Computed values

We ran r²SCAN on monoclinic Sr3In4Ge2 (C2/m, #12) and found that its energy above hull is 37 meV/atom, its cohesive energy is 3.09 eV/atom, its states at Fermi level is 0.19 per eV per atom, its unenhanced Sommerfeld coefficient is 4.14 mJ/(mol K²) and its density is 5.61 g/cm³.

We ran r²SCAN on cubic RuIrZnGa (F-43m, #216) and found that its energy above hull is 73 meV/atom, its cohesive energy is 4.70 eV/atom, its states at Fermi level is 0.88 per eV per atom, its unenhanced Sommerfeld coefficient is 8.32 mJ/(mol K²), its density is 13.16 g/cm³ and its formation energy with spin-orbit coupling is -0.263 eV/atom.

We ran r²SCAN on hexagonal CoSn (P63/mmc, #194) and found that its energy above hull is 86 meV/atom, its cohesive energy is 3.91 eV/atom, its states at Fermi level is 0.51 per eV per atom, its unenhanced Sommerfeld coefficient is 2.40 mJ/(mol K²), its density is 8.53 g/cm³ and its formation energy with spin-orbit coupling is 0.088 eV/atom. Experiment gives CoSn (P6/mmm) a formation enthalpy of -7 kcal/mol (298 K).

When orthorhombic TaNb2Rh (Ama2, #40) is calculated with r²SCAN, the energy above hull is 0.0 meV/atom, the cohesive energy is 6.90 eV/atom, the states at Fermi level is 0.48 per eV per atom, the unenhanced Sommerfeld coefficient is 4.52 mJ/(mol K²), the density is 11.45 g/cm³ and the formation energy with spin-orbit coupling is -0.336 eV/atom.

When orthorhombic Y3Si (Pnma, #62) is calculated with r²SCAN, the energy above hull is 24 meV/atom, the cohesive energy is 4.76 eV/atom, the states at Fermi level is 0.41 per eV per atom, the unenhanced Sommerfeld coefficient is 3.84 mJ/(mol K²) and the density is 4.36 g/cm³.

We ran r²SCAN on WPt8Zn2 (C2/m) and found that its energy above hull is 53 meV/atom, its cohesive energy is 5.46 eV/atom, its states at Fermi level is 0.64 per eV per atom, its unenhanced Sommerfeld coefficient is 16.5 mJ/(mol K²), its density is 18.92 g/cm³ and its formation energy with spin-orbit coupling is -0.314 eV/atom.

We ran r²SCAN on trigonal Li3ScAs2 (P-3m1, #164) and found that its energy above hull is 25 meV/atom, its cohesive energy is 3.47 eV/atom, its states at Fermi level is 0.012 per eV per atom, its unenhanced Sommerfeld coefficient is 0.18 mJ/(mol K²) and its density is 3.74 g/cm³.

We ran r²SCAN on BaNi2In9 (P6/mmm) and found that its energy above hull is 46 meV/atom, its cohesive energy is 3.01 eV/atom, its states at Fermi level is 0.41 per eV per atom, its unenhanced Sommerfeld coefficient is 11.8 mJ/(mol K²) and its density is 7.41 g/cm³.

We ran r²SCAN on Sr3Zn2Si4 (C2/m) and found that its energy above hull is 0.0 meV/atom, its cohesive energy is 3.52 eV/atom, its states at Fermi level is 0.22 per eV per atom, its unenhanced Sommerfeld coefficient is 4.68 mJ/(mol K²) and its density is 3.99 g/cm³.

When monoclinic K2PaUSe4 (P2/m, #10) is calculated with r²SCAN+rVV10, the energy above hull is 14 meV/atom, the cohesive energy is 4.78 eV/atom, the states at Fermi level is 0.35 per eV per atom, the unenhanced Sommerfeld coefficient is 6.64 mJ/(mol K²), the density is 6.13 g/cm³ and the formation energy with spin-orbit coupling is -1.581 eV/atom.

When monoclinic Na3Pu2HfSe6 (C2/m, #12) is calculated with r²SCAN+rVV10, the energy above hull is 13 meV/atom, the cohesive energy is 4.47 eV/atom, the states at Fermi level is 0.52 per eV per atom, the unenhanced Sommerfeld coefficient is 14.9 mJ/(mol K²), the density is 6.68 g/cm³ and the formation energy with spin-orbit coupling is -1.640 eV/atom.

When monoclinic Ba4Sr2Ca3 (C2/m, #12) is calculated with r²SCAN, the energy above hull is 13 meV/atom, the cohesive energy is 2.00 eV/atom, the states at Fermi level is 0.62 per eV per atom, the unenhanced Sommerfeld coefficient is 13.14 mJ/(mol K²) and the density is 2.78 g/cm³.

When K2Th2PuTe6 (C2/m) is calculated with r²SCAN+rVV10, the energy above hull is 44 meV/atom, the cohesive energy is 4.45 eV/atom, the states at Fermi level is 0.48 per eV per atom, the unenhanced Sommerfeld coefficient is 12.4 mJ/(mol K²), the density is 5.90 g/cm³ and the formation energy with spin-orbit coupling is -1.406 eV/atom.

We ran r²SCAN on FeCoPd2P2 (P-4m2) and found that its energy above hull is 19 meV/atom, its cohesive energy is 4.53 eV/atom, its states at Fermi level is 0.50 per eV per atom, its unenhanced Sommerfeld coefficient is 7.14 mJ/(mol K²) and its density is 8.61 g/cm³.

When orthorhombic Y2SnGe2 (Cmmm, #65) is calculated with r²SCAN, the energy above hull is 82 meV/atom, the cohesive energy is 4.57 eV/atom, the states at Fermi level is 0.46 per eV per atom, the unenhanced Sommerfeld coefficient is 5.40 mJ/(mol K²), the density is 6.22 g/cm³ and the formation energy with spin-orbit coupling is -0.719 eV/atom.

When cubic TaCoRuIn (F-43m, #216) is calculated with r²SCAN, the energy above hull is 58 meV/atom, the cohesive energy is 5.57 eV/atom, the states at Fermi level is 0.37 per eV per atom, the unenhanced Sommerfeld coefficient is 3.52 mJ/(mol K²), the density is 12.36 g/cm³ and the formation energy with spin-orbit coupling is -0.233 eV/atom.

We ran r²SCAN on cubic Nb3Co2Si (Fd-3m, #227) and found that its energy above hull is 64 meV/atom, its cohesive energy is 5.91 eV/atom, its states at Fermi level is 0.75 per eV per atom, its unenhanced Sommerfeld coefficient is 10.56 mJ/(mol K²) and its density is 8.16 g/cm³.

We ran r²SCAN on rhombohedral MgAg6Ga8 (R-3, #148) and found that its energy above hull is 61 meV/atom, its cohesive energy is 2.75 eV/atom, its states at Fermi level is 0.29 per eV per atom, its unenhanced Sommerfeld coefficient is 10.2 mJ/(mol K²) and its density is 7.56 g/cm³.

We ran r²SCAN on cubic Ni2CuAl (Fm-3m, #225) and found that its energy above hull is 24 meV/atom, its cohesive energy is 4.56 eV/atom, its states at Fermi level is 0.52 per eV per atom, its unenhanced Sommerfeld coefficient is 4.88 mJ/(mol K²) and its density is 7.67 g/cm³.

When monoclinic Ba6As2PTe (P21/c, #14) is calculated with r²SCAN+rVV10, the energy above hull is 125 meV/atom, the cohesive energy is 3.86 eV/atom, the states at Fermi level is 0.31 per eV per atom, the unenhanced Sommerfeld coefficient is 7.3 mJ/(mol K²), the density is 4.51 g/cm³ and the formation energy with spin-orbit coupling is -1.311 eV/atom.

We ran r²SCAN on tetragonal Sr2Pt4Ge3Bi (P-4m2, #115) and found that its energy above hull is 57 meV/atom, its cohesive energy is 4.77 eV/atom, its states at Fermi level is 0.45 per eV per atom, its unenhanced Sommerfeld coefficient is 10.5 mJ/(mol K²), its density is 10.86 g/cm³ and its formation energy with spin-orbit coupling is -0.709 eV/atom.

When CePd6Cd (P4/mmm) is calculated with r²SCAN, the energy above hull is 0.0 meV/atom, the cohesive energy is 4.32 eV/atom, the states at Fermi level is 0.24 per eV per atom, the unenhanced Sommerfeld coefficient is 4.56 mJ/(mol K²) and the density is 11.09 g/cm³.

When TiCoNi2 (Amm2) is calculated with r²SCAN, the energy above hull is 33 meV/atom, the cohesive energy is 5.02 eV/atom, the states at Fermi level is 0.40 per eV per atom, the unenhanced Sommerfeld coefficient is 3.76 mJ/(mol K²) and the density is 8.13 g/cm³.

When cubic Pt3Sb2S2 (I213, #199) is calculated with r²SCAN, the energy above hull is 158 meV/atom, the cohesive energy is 4.39 eV/atom, the states at Fermi level is 0.20 per eV per atom, the unenhanced Sommerfeld coefficient is 3.29 mJ/(mol K²), the density is 10.3 g/cm³ and the formation energy with spin-orbit coupling is -0.352 eV/atom.

When MgZr (P-3m1) is calculated with r²SCAN, the energy above hull is 58 meV/atom, the cohesive energy is 3.67 eV/atom, the states at Fermi level is 0.56 per eV per atom, the unenhanced Sommerfeld coefficient is 2.62 mJ/(mol K²) and the density is 4.12 g/cm³.

We ran r²SCAN on trigonal Pt2SbSe3 (P-3m1, #164) and found that its energy above hull is 89 meV/atom, its cohesive energy is 3.97 eV/atom, its states at Fermi level is 0.31 per eV per atom, its unenhanced Sommerfeld coefficient is 4.38 mJ/(mol K²), its density is 9.63 g/cm³ and its formation energy with spin-orbit coupling is -0.377 eV/atom.

When rhombohedral ZrB (R-3m, #166) is calculated with r²SCAN, the energy above hull is 35 meV/atom, the cohesive energy is 6.70 eV/atom, the states at Fermi level is 0.30 per eV per atom, the unenhanced Sommerfeld coefficient is 1.42 mJ/(mol K²) and the density is 6.09 g/cm³. Measurements on ZrB (NaCl type, Fm-3m) find a density of 6.7 g/cm³ (X-ray).

We ran r²SCAN on HP-ErAgSn (remark: 4f levels left out) and found that its energy above hull is 21 meV/atom, its states at Fermi level is 0.13 per eV per atom, its unenhanced Sommerfeld coefficient is 0.96 mJ/(mol K²), its density is 9.49 g/cm³ and its formation energy with spin-orbit coupling is -0.614 eV/atom.

When Nb2Ni3Si Laves phase is calculated with r²SCAN, the energy above hull is 9 meV/atom, the cohesive energy is 5.75 eV/atom, the states at Fermi level is 0.59 per eV per atom, the unenhanced Sommerfeld coefficient is 8.34 mJ/(mol K²) and the density is 8.35 g/cm³.

We ran r²SCAN on orthorhombic Ba2Pt4Zn5 (Fmmm, #69) and found that its energy above hull is 54 meV/atom, its cohesive energy is 3.75 eV/atom, its states at Fermi level is 0.26 per eV per atom, its unenhanced Sommerfeld coefficient is 6.7 mJ/(mol K²), its density is 10.02 g/cm³ and its formation energy with spin-orbit coupling is -0.610 eV/atom.

When hexagonal FeB2 (P63/mmc, #194) is calculated with r²SCAN, the energy above hull is 68 meV/atom, the cohesive energy is 5.79 eV/atom, the states at Fermi level is 0.28 per eV per atom, the unenhanced Sommerfeld coefficient is 1.98 mJ/(mol K²) and the density is 5.65 g/cm³.

When MnNi14Ge (P4/mmm) is calculated with r²SCAN, the energy above hull is 31 meV/atom, the cohesive energy is 4.60 eV/atom, the states at Fermi level is 1.16 per eV per atom, the unenhanced Sommerfeld coefficient is 43.7 mJ/(mol K²) and the density is 9.09 g/cm³.